Computed values

With r2SCAN with HSE06 band edges, we obtain for the Li_Hg defect in ordered Mg0.5Hg0.25Zn0.25S [No. 121] (in the growth that favours it most) (remark: further charges may be stable) a formation energy for E_F in the middle of the band gap of 0.35 eV.
With r2SCAN+rVV10 with HSE06 band edges, we obtain for the Vac_V defect in vanadium pentoxide [No. 12] (in equilibrium with the phases into which the crystal would decompose) (remark: further charges may be stable) a formation energy for E_F in the middle of the band gap of 5.05 eV.